With r2SCAN + spin-orbit coupling, we obtain for CaAl9ZrO18B (space group P6_3/m) a r2SCAN gap with SOC of 5.46 eV.